Calculated properties

Crystal & Space group & Functional & Unscreened plasma energy of free electrons [eV] & Least unscreened plasma energy over polarisations [eV] & Lowest plasmon [eV] & Sunlight absorbed by an opaque piece [%] & Daylight through a 10 nm film [%] & Width of hyperbolic range [eV] \\
\hline
ScCoAl₃ & Pnma & r²SCAN & 3.16 & 2.21 & 16.10 & 44 & 26 & 0.00 \\